rhombohedral Al3ScN4 (space group R3m, No. 160) was studied in r²SCAN, where its lowest zone-center optical phonon frequency (negative if imaginary) equals 97.58 cm-1, its average high-frequency dielectric constant equals 4.918, its zero-frequency electronic refractive index (directional average) equals 2.218 and its birefringence Δn (ne − no) equals -0.054.
cubic lanthanum polonide (LaPo) (space group Fm-3m, No. 225) was studied in HISS, where its volume equals 36.2 Å^3/atom.
hexagonal Ag2Zr (space group P6/mmm, No. 191) was studied in r²SCAN, where its rms Fermi velocity equals 5.43 10⁵ m/s, its ωp,a equals 4.72 eV, its plasma energy along the b direction equals 4.72 eV and its plasma frequency ωp along c equals 5.99 eV.
Within r²SCAN, Ti2Pd6Pt (space group C2/m) is found to have a color coordinate L* of 84, a color coordinate a* of -2, a colour coordinate b* of -2 and a chroma C* of 3.
Within r2SCAN+rVV10, tetragonal BiSnSr2N (space group P4/mmm, No. 123) is found to have a theoretical energy gap including spin-orbit interaction of 0.00 eV.
trigonal Zr4Ge2CN (space group P-3m1, No. 164) was studied in r²SCAN, where its unscreened free-carrier plasma energy ħω_p equals 5.04 eV, its lowest principal unscreened plasma frequency equals 3.75 eV, its lowest volume plasmon energy Ep equals 18.26 eV, its solar absorptance of an opaque sample equals 42 %, its VLT (10 nm film) equals 25 % and its width of the energy range where the principal components of Re ε differ in sign equals 0.00 eV.
Within revTPSS, orthorhombic Ti6C (space group Cmmm, No. 65) (using the Ti6O cell parameters) is found to have an electronic DOS in a window of about ±0.2 eV centered on the Fermi energy of 0.790 states/eV per atom.
Within PBEsol+D3, tetragonal Au4MgSb2 (space group P42/mnm, No. 136) is found to have an electronic DOS in a window of about ±0.4 eV centered on the Fermi energy of 0.290 states/eV per atom.
orthorhombic CuPrSrSe3 (space group Pnma, No. 62) was studied in r2SCAN+rVV10 (remark: 4f moments left out), where its total magnetic moment per atom equals 0.00 μ_B/atom.
Within G0W0 with spin-orbit coupling, orthorhombic P4Se5 (space group Pna21, No. 33) is found to have a theoretical band gap of 2.81 eV.
cubic BeSe(110) with a polar orthorhombic ZrO2(110) overlayer was studied in r2SCAN+rVV10 with HSE06 band edges, where its valence band discontinuity ΔEv (positive if higher in ZrO2) equals -3.87 eV and its conduction band discontinuity ΔEc (positive if higher in ZrO2) equals -1.71 eV.
Within r²SCAN, monoclinic Ti4PS5 (space group C2/m, No. 12) is found to have an unscreened free-carrier plasma energy ħω_p of 3.16 eV, a lowest principal unscreened plasma frequency of 1.89 eV, a lowest volume plasmon energy Ep of 20.67 eV, a solar absorptance of an opaque sample of 56 %, a VLT (10 nm film) of 41 % and a width of the energy range where the principal components of Re ε differ in sign of 0.00 eV.